First-principles data

A Te(S) center (site 2 of 3) in orthorhombic Cu2ZnGeS4 (1 in every 16 substituted) was studied in LDA (remark: doubtful: it includes the strain energy of another functional's geometry), where its energy of substitution equals 1.38 eV.

Fe substituting for Ga in In3GaAs3Sb in R3m (1 in 4) was studied in PET-OMat-S (machine-learned potential), where its energy of substitution equals 1.79 eV.

An Y(Sr) center in Sr2ScBiO6 in P21/c, no. 14 (1 in every 8 substituted) was studied in PBEsol, where its energy of substitution equals -1.34 eV.

Within r2SCAN-L, a Bi(Sn) center in SnSb2Te4 in R-3m, no. 166 (1 in every 4 substituted) (remark: doubtful: it includes the strain energy of another functional's geometry) is found to have an energy of substitution of 0.63 eV.

Within r2SCAN+D3(BJ), Pb substituting for As (site 2 of 2) in monoclinic As2Se3 in P21/c (1 in 16) (remark: doubtful) is found to have an energy of substitution of 0.08 eV.

Within PBEsol, a Sr(Ca) center in CaPtGe in P213, no. 198 (1 in every 8 substituted) is found to have an energy of substitution of -0.08 eV.

Within PBEsol, an Ag(Rh) center in FeRh2In in Fm-3m, no. 225 (1 in every 16 substituted) is found to have an energy of substitution of 1.03 eV.

Within HSE06, a Zn(Ga) center in Sc2Ni4GaGe3 in P-4m2, no. 115 (1 in every 4 substituted) is found to have an energy of substitution of 0.57 eV.

Within TM, Ir substituting for Si (site 1 of 3) in Mg9Si5 in P63/m (1 in 10) is found to have an energy of substitution of 0.68 eV.

A Te(S) center (3-fold site) in Bi4As2S3 in P-3m1, no. 164 (1 in every 12 substituted) was studied in SOGGA (remark: doubtful: it includes the strain energy of another functional's geometry), where its energy of substitution equals 0.18 eV.

A Cd(Pd) center (5-fold site) in La2Pd3TiGe4 in C222, no. 21 (1 in every 9 substituted) was studied in HSE06, where its energy of substitution equals 1.74 eV.

A Sb(Mg) center in MgLaNO in Pca21, no. 29 (1 in every 8 substituted) was studied in r2SCAN+D3(BJ), where its energy of substitution equals 4.98 eV.

A Sr(Ba) center (6-fold site) in Ba4HfO6 in R-3c, no. 167 (1 in every 16 substituted) was studied in PBEsol, where its energy of substitution equals -0.60 eV.

Within HSE06, Bi substituting for Pd in PdNiGe in P4/nmm (1 in 8) is found to have an energy of substitution of 4.22 eV.

A Mo(Cd) center in chalcopyrite CdSnP2 (1 in every 8 substituted) was studied in AM05 (remark: doubtful: it includes the strain energy of another functional's geometry), where its energy of substitution equals 1.45 eV.

Within optPBE-vdW, a Si(Ga) center (next to 1 P and 3 Sb) in ordered In0.2Ga0.8P0.4Sb0.6 in Cm, no. 8 (1 in every 12 substituted) (remark: doubtful: it includes the strain energy of another functional's geometry) is found to have an energy of substitution of 1.22 eV.

Within HSE06, a Ba(Sr) center in Sr2PtNiO6 in R-3, no. 148 (1 in every 6 substituted) (remark: doubtful: it includes the strain energy of another functional's geometry) is found to have an energy of substitution of -0.35 eV.